We ran WC on Fe3CoNi6 (space group P21/m) and found that its total spin moment is 13.79 μB per formula unit.
We ran r2SCAN+rVV10 on RuBiO3 (space group R-3) (remark: another spin order may be lower) and found that its total spin moment per formula unit is 1.0 μB.
When Pd2PtNi9 (space group P4/mmm) is calculated with PBEsol+SOC, the net moment is 7.05 μB/formula unit.
We ran r2SCAN+rVV10 on MgHgSn2P4 (space group I-4) and found that its total spin moment is 0.00 μB per formula unit.
When Ba2CoB2O6 (space group C2/m) is calculated with DFT-PBEsol (remark: not the ground state), the magnetic moment is 3.00 μB/formula unit.
When LaAl3 (space group Pm-3m) is calculated with DFT-r2SCAN, the total magnetic moment is 0.00 μB per formula unit.
When Ti2ZnIn (space group Fm-3m) is calculated with DFT-r2SCAN (remark: the magnetic order is undecided), the net magnetic moment is 0.95 μB per formula unit.
We ran DFT-r2SCAN on Li2Cu2O3 (space group P2/m) and found that its net magnetic moment is 0.00 μB per formula unit.
When AlTa3N6 (space group Cm) is calculated with DFT-r2SCAN, the net magnetisation per formula unit is 0.00 μ_B.
We ran r2SCANh on NiHf(BO3)2 (space group R-3) (remark: the magnetic order is undecided) and found that its total spin moment per formula unit is 0.00 μB.
We ran r2SCAN+U on cuprous ferrite (CuFeO2) (space group I41cd) and found that its magnetic moment is 0.00 μB per formula unit.
We ran PBE+U on CsKCrF5 (space group Cmcm) (remark: another spin order may be lower) and found that its magnetic moment is 3.00 μB/formula unit.
When Ca8Zr7TiF48 (space group Fm-3m) is calculated with PBE0, the total spin moment per formula unit is 0.00 μB.
We ran DFT-r2SCAN on Co2PbP2 (space group I4/mmm) (remark: the magnetic order is undecided) and found that its magnetic moment is 0.00 μB/formula unit.
We ran r2SCAN+U on Ba2ScPuO6 (space group Fm-3m) and found that its net magnetic moment is 0.00 μB/formula unit.
We ran r2SCAN+rVV10 on Zr3SeS5 (space group Pnma) and found that its magnetic moment is 0.00 μB/formula unit.
We ran SOGGA on FeCoSe (space group P-3m1) (remark: another spin order may be lower) and found that its magnetic moment is 3.90 μB/formula unit.
When CaIr2O6 (space group P-31m) is calculated with DFT-HSE06 (remark: the magnetic order is undecided), the total magnetic moment is 0.00 μB per formula unit.
We ran DFT-r2SCAN on MgNi4Zn8 (space group I4/mmm) and found that its net magnetic moment is 0.00 μB/formula unit.
When RbNaCo2O4 (space group I-4) is calculated with DFT-r2SCAN, the total spin moment per formula unit is 0.00 μB.
When Tb3TlC (space group Pm-3m) is calculated with DFT-r2SCAN (remark: 4f moments left out), the magnetic moment is 0.00 μB per formula unit.
We ran r2SCAN+U on Cu2Mn(PO4)2 (space group P1) and found that its total magnetic moment per formula unit is 0.00 μB.
When CuTiTe2 (space group P3m1) is calculated with DFT-r2SCAN, the total magnetic moment is 1.0 μB/formula unit.
When EuCdPb (space group P63mc) is calculated with MS-B86bl, the magnetic moment is 7.04 μB per formula unit.
We ran DFT-r2SCAN on Tm3MgIr4 (space group R-3m) (remark: 4f moments left out) and found that its total magnetic moment is 0.00 μB/formula unit.
We ran DFT-r2SCAN on Zr2AuIn2 (space group P4/m) and found that its magnetic moment is 0.00 μB per formula unit.
We ran DFT-HSE06 on Sr3AsCl3 (space group Pm-3m) and found that its magnetic moment is 0.00 μB/formula unit.
When Hf3TiFe8 (space group R3m) is calculated with DFT-r2SCAN (remark: doubtful), the total magnetic moment is 14.45 μB per formula unit.
When CsNaF2 (space group P4/nmm) is calculated with r2SCAN+rVV10, the net magnetic moment is 0.00 μB per formula unit.
When K3CrF6 (space group Fm-3m) is calculated with r2SCAN+U, the net moment per formula unit is 3.0 μB.
When Ta2MnFe (space group P4/mmm) is calculated with DFT (LDA), the net magnetic moment is 0.69 μB per formula unit.
When Sc2Mn3Si (space group P63/mmc) is calculated with DFT-r2SCAN, the net moment is 2.80 μB/formula unit.